DFT results

Cu2HgO4 in I4_1/a, no. 88; r2SCAN meta-GGA; mean linear thermal expansion at 300 K: 9.3 ppm/K; mean linear thermal expansion from 300 to 1000 K: 10.5 ppm/K; fully quasi harmonic thermal expansion at 300 K: 9.7 ppm/K; mean Gruneisen parameter at 300 K: 1.28; thermal pressure at 300 K: 3.7 MPa/K; zero point swelling: 0.68 % of volume
MnB4 in Pnnm, no. 58; r2SCAN meta-GGA; mean linear thermal expansion at 300 K: 5.0 ppm/K; mean linear thermal expansion from 300 to 1000 K: 7.5 ppm/K; fully quasi harmonic thermal expansion at 300 K: 5.1 ppm/K; mean Gruneisen parameter at 300 K: 1.23; thermal pressure at 300 K: 4.0 MPa/K; zero point swelling: 1.10 % of volume